{"compound": "sinoite (disilicon dinitride oxide)", "system": "uniaxial strain ∥ [010]: +3%", "method": "revPBE", "calculated smallest direct gap [eV]": 5.179}
{"compound": "lead iodide (PbI2)", "system": "two-dimensional (2D) nanosheet, double layer, interlayer rotation 180°, I–I eclipsed across the interface", "method": "HSE03", "calculated smallest direct gap [eV]": 3.190}
{"compound": "orthorhombic Li2La2Si3", "space_group": "#63", "method": "r2SCAN meta-GGA", "volume [Å³ per atom]": 21}
{"compound": "tetragonal ordered Sc0.5In0.5N", "space_group": "#122", "method": "PET-OMAD-S (machine-learned potential)", "remark": "without LO-TO splitting", "top optical phonon [cm⁻¹]": 599}
{"compound": "cubic strontium lutetium oxide (SrLu2O4)", "space_group": "#227", "method": "DD-r²SCANH with spin-orbit coupling", "calculated band gap [eV]": 6.2}
{"compound": "trigonal LuTiSbO6", "space_group": "#149", "method": "r2SCAN meta-GGA", "energy of formation [eV per atom]": -2.8}
{"compound": "trigonal bismuth oxyselenide (Bi2O2Se)", "space_group": "#164", "method": "r²SCAN+rVV10", "density [g/cm³]": 9.16, "energy above competing phases [meV/atom]": 83, "cohesive energy [eV/atom]": 3.73}
{"compound": "orthorhombic NaRhGeO4", "space_group": "#62", "method": "r2SCAN meta-GGA", "energy of formation [eV per atom]": -1.5}